Calculated properties

Within DFT-r2SCAN, Zr4CrZn3 (P4/mmm) is found to have an average net Bader charge per Zr atom of 1.07 e, an average net Bader charge per Cr atom of -0.96 e and an average net Bader charge per Zn atom of -1.11 e.
Within DFT-r2SCAN, GdIn (P4/mmm, No. 123) is found to have an average net Bader charge per Gd atom of 1.14 e and an average net Bader charge per In atom of -1.14 e.
CaMgZn11 (C2/m, No. 12) was studied in DFT-r2SCAN, where its average net Bader charge per Ca atom equals 1.35 e, its average net Bader charge per Mg atom equals 1.53 e and its average net Bader charge per Zn atom equals -0.26 e.
Within r2SCAN+rVV10, Cs3Ac3ThSe8 (R-3m, No. 166) is found to have an average net Bader charge per Cs atom of 0.80 e, an average net Bader charge per Ac atom of 2.01 e, an average net Bader charge per Th atom of 2.25 e and an average net Bader charge per Se atom of -1.34 e.
La2Sn3Bi3 (Pmmm) was studied in r2SCAN+rVV10, where its average net Bader charge per La atom equals 1.41 e, its average net Bader charge per Sn atom equals -0.37 e and its average net Bader charge per Bi atom equals -0.56 e.
C24H14N2 (P21, No. 4) was studied in r2SCAN+rVV10, where its average net Bader charge per C atom equals 0.05 e and its average net Bader charge per N atom equals -1.26 e.
Within r2SCAN+U, CdCrPuO6 (P-31c, No. 163) is found to have an average net Bader charge per Cd atom of 1.45 e, an average net Bader charge per Cr atom of 1.90 e, an average net Bader charge per Pu atom of 2.72 e and an average net Bader charge per O atom of -1.01 e.
Sr2NbN3 (C2/c, No. 15) was studied in DFT-r2SCAN, where its average net Bader charge per Sr atom equals 1.45 e, its average net Bader charge per Nb atom equals 2.34 e and its average net Bader charge per N atom equals -1.75 e.
Within DFT-r2SCAN, Hf6Rh7Ga16 (Fm-3m) is found to have an average net Bader charge per Hf atom of 1.41 e, an average net Bader charge per Rh atom of -1.20 e and an average net Bader charge per Ga atom of 0.00 e.
Within DFT-r2SCAN, SrIr2Zn9 (I41/amd, No. 141) is found to have an average net Bader charge per Sr atom of 1.39 e, an average net Bader charge per Ir atom of -1.25 e and an average net Bader charge per Zn atom of 0.12 e.
ScTaRu2 (P4/mmm, No. 123) was studied in DFT-r2SCAN, where its average net Bader charge per Sc atom equals 1.54 e, its average net Bader charge per Ta atom equals 1.15 e and its average net Bader charge per Ru atom equals -1.35 e.
Sr2Au3Sn (Imm2, No. 44) was studied in DFT-r2SCAN, where its average net Bader charge per Sr atom equals 1.46 e, its average net Bader charge per Au atom equals -0.92 e and its average net Bader charge per Sn atom equals -0.15 e.
La2IrSn (Cmcm, No. 63) was studied in DFT-r2SCAN, where its average net Bader charge per La atom equals 1.36 e, its average net Bader charge per Ir atom equals -1.83 e and its average net Bader charge per Sn atom equals -0.89 e.
ZrPd12Au6 (R-3, No. 148) was studied in DFT-r2SCAN, where its average net Bader charge per Zr atom equals 1.86 e, its average net Bader charge per Pd atom equals -0.10 e and its average net Bader charge per Au atom equals -0.12 e.
Within DFT-r2SCAN, Pd2ZnAl (P4/mmm, No. 123) is found to have an average net Bader charge per Pd atom of -1.18 e, an average net Bader charge per Zn atom of 0.44 e and an average net Bader charge per Al atom of 1.92 e.
Pd2SnTe (P-6m2) was studied in DFT-r2SCAN, where its average net Bader charge per Pd atom equals -0.36 e, its average net Bader charge per Sn atom equals 0.75 e and its average net Bader charge per Te atom equals -0.03 e.